Q: What does optB88-vdW give for C$_{10}$H$_{8}$Cl$_{2}$CuI$_{2}$N$_{2}$ [P$\bar{1}$] (uniaxially strained by +1% along [100])?
A: The magnetic moment is 0.04 μB per atom.